First-principles data

Task: estimate the r²SCAN shifted to the HSE06 gap result for KTlBe2F8 (C2/m).
Answer: E_onset (direct absorption, α = 1/μm) 5.32 eV, calculated absorption onset relative to the band gap 0.18 eV, E_onset (direct absorption, α = 10/μm) 5.94 eV, linear absorption coefficient (direct transitions, 589 nm) 0.00 per μm and maximum theoretical PV efficiency for a 0.5-micrometer-thick absorber (direct absorption only) 0.0 %

Q: What does r²SCAN+U+rVV10 shifted to the HSE06 gap give for Be2CoBr6 (C2/c)?
A: The E_onset (direct absorption, α = 1/μm) is 3.97 eV, the calculated absorption onset relative to the band gap is 0.01 eV, the E_onset (direct absorption, α = 10/μm) is 6.45 eV, the linear absorption coefficient (direct transitions, 589 nm) is 0.00 per μm and the maximum theoretical PV efficiency for a 0.5-micrometer-thick absorber (direct absorption only) is 0.0 %.